Crystal & Space group & System & Theory & Tc from the isotropic Eliashberg equations using r2SCAN with any SOC correction applied [K] & Superconducting transition temperature from anisotropic Eliashberg theory in r2SCAN, including any correction for spin-orbit coupling [K] & EPC constant λ & Allen–Dynes logarithmic average frequency [meV] & Sommerfeld coefficient γ (r2SCAN, SOC-corrected where applicable) [mJ/(mol K²)] & Intrinsic London penetration depth from r²SCAN, with any correction for spin-orbit coupling [nm] \\
\hline
hafnium lead carbide MAX phase & - & spin-orbit: if heavy & Eliashberg theory (on r2SCAN's linear response, with PBEsol's spin-orbit correction) & 0.4 & 0.5 & 0.41 & 15.2 & 4.93 & 47 \\
ZrNbHgC & P63mc & spin-orbit: if heavy & Eliashberg theory (on r2SCAN's linear response, with PBEsol's spin-orbit correction) & 0.7 & 0.7 & 0.45 & 18.2 & 6.80 & 61 \\